r²SCAN run on Ta3Co3C (Fd-3m) finished: cell volume per atom = 12.9 Å3/atom
r2SCAN+rVV10 run on Cs11Tl6Cl29 (C2/m) finished: electron effective mass along b = 0.47 m_0, m_e*[001] = 0.60 m_0
r2SCAN+U run on AgScCr2O7 (C2) finished: magnetic moment = 0.18 μB per atom
r2SCAN+rVV10 run on Rb3NpSn2Te6 (C2/m) finished: magnetic moment = 0.00 μB per atom
r²SCAN run on CrFeCo2 (P4/mmm) finished: formation energy per atom = 0.09 eV/atom
r²SCAN run on Ca2YNbO6 (P21/c) finished: incompressibility = 151 GPa
r2SCAN+U run on FeAmTeO6 (P-31c) finished: m_e* in the ab plane = 13 m_0, m_e*[001] = 11 m_0
HSE06 + spin-orbit coupling run on Na2SrMg(PO4)2 (C2/c), holes (remark: The holes are so heavy that they may hop rather than move in bands, which the calculation assumes) finished: Seebeck coefficient at 600 K and a carrier concentration of 1e+18 cm⁻³ = 826 uV/K, Seebeck coefficient at 600 K and a carrier concentration of 1e+19 cm⁻³ = 627 uV/K, Seebeck coefficient at 600 K and a carrier concentration of 1e+20 cm⁻³ = 429 uV/K, Seebeck coefficient at 600 K and a carrier concentration of 1e+21 cm⁻³ = 234 uV/K
r²SCAN run on SrPdAuGe2 (I-4m2) finished: reflectance dip wavelength = 480 nm, reflectance at the dip = 38 %
r²SCAN run on ScPaTi2O8 (I-4) finished: n-type DOS effective mass = 24 m_0, CB effective density of states at 300 K = 2.9e+21 cm⁻³, gap to the next-higher conduction band = 0.02 eV, valence-band hole effective mass = 1.6 m_0, density-of-states mass m_d* for holes = 4.0 m_0, hole effective density of states (Nv) at 300 K = 2e+20 cm⁻³
r²SCAN run on ZrCo3As2 (C2/m) finished: orbital-resolved DOS at E_F for Zr 4d (eV⁻¹ per Zr atom) = 0.34, orbital-resolved DOS at E_F for Co 3d (eV⁻¹ per Co atom) = 0.54, orbital-resolved DOS at E_F for As 4s (eV⁻¹ per As atom) = 0.009, orbital-resolved DOS at E_F for As 4p (eV⁻¹ per As atom) = 0.11
r2SCAN+rVV10 run on C19H18FNO (P21) finished: formation energy relative to the convex hull = 186 meV per atom, cohesive energy (E_coh) = 5.06 eV/atom, density = 1.35 g/cm^3
r²SCAN run on Ba2CuZn (Amm2) finished: width of the energy range where the principal components of Re ε differ in sign = 0.00 eV, average interband ε₂ between 800 and 2500 nm = 37
GGA-PBEsol run on wolframite-type GaTaO4 (P2/c), +2.4% equibiaxial strain in (001) finished: cell volume per atom = 10.9 Å3/atom
PET-OMat-S (machine-learned potential) run on GeSn2Se2Te (Fmm2) finished: cell volume per atom = 27.9 Å3/atom
GGA-PBEsol run on AgCd2AlS4 (I-42m) (remark: doubtful) finished: static dielectric constant ε_0 = 9.2
r²SCAN run on FePd3 (R-3m) finished: cell volume per atom = 14.4 Å3/atom
r2SCAN + spin-orbit coupling run on CdZnMnTe3 (Imm2) finished: magnetocrystalline anisotropy energy per unit volume = 0.014 MJ/m³, E_MCA = 0.016 meV per magnetic atom
r2SCAN+rVV10 run on In5As3Se3 (Pmm2) finished: mean Bader atomic volume of indium = 22.5 Å³, mean Bader atomic volume of arsenic = 32.3 Å³, mean Bader atomic volume of selenium = 36.7 Å³
GGA-PBEsol run on ordered Ta0.375Nb0.625P (Amm2), substitutional tungsten on the niobium site (site 3 of 4), sublattice concentration 1/10 finished: substitution energy E_sub = 1.04 eV
r²SCAN run on CaCu2O3 (Pmmn), calculated at 300 K finished: median velocity of phonons carrying heat along the worst-conducting direction = 1.6 km s⁻¹, median relaxation time of heat-carrying phonons along the lowest-κ direction = 11 ps
r²SCAN run on Y2MgIr2 (C2/c) finished: yttrium electric field gradient (V_zz) = 6.93 ×10²¹ V/m², EFG asymmetry parameter η at the Y site = 0.82, magnesium electric field gradient (V_zz) = -2.84 ×10²¹ V/m², EFG asymmetry parameter η at the Mg site = 0.31, Mg NQCC (absolute value) = 13.7 MHz, position of the highest-frequency peak in the magnesium NQR spectrum = 4.02 MHz
HSE run on Cs6TeSO8F2 (F-43m), -3% equibiaxial strain in (111) finished: cell volume per atom = 24.4 Å3/atom
r2SCAN+rVV10 shifted to the HSE06 gap run on C3HAg2N3O3 (C2/c) finished: E_onset (direct absorption, α = 1/μm) = 3.72 eV, computed absorption edge offset above E_g = 0.04 eV, E_onset (direct absorption, α = 10/μm) = 3.73 eV, optical absorption coefficient for vertical transitions at a wavelength of 589 nm = 0.00 per μm, ideal solar cell efficiency η (thickness L = 0.5 μm, direct absorption) = 0.5 %